Computed values

WC predicts that Bi2Ca4O (I4/mmm) (+0.5% uniaxial strain along [100]) has a volume of 26 Å³ per atom.